First-principles data

MACE-MPA-0 (machine-learned potential) run on HgZnS2 (space group P3m1) finished: volume of the conventional unit cell = 93.59 Å³, number of formula units Z = 1